At the r²SCAN+rVV10 level, KRb3Cs4Br8 [R-3m] shows an absolute value of eQV_zz/h at the potassium nucleus of 0.451 MHz and a max. NQR freq. (K) of 0.226 MHz. According to r²SCAN+rVV10, Pt(110) (Fm-3m) deposited on Ir(110) (Fm-3m), fit 4 has a separation work of 6.08 J/m2, a shortest nearest-neighbor distance across the interface of 2.73 Å and a junction contact potential of 0.458 eV.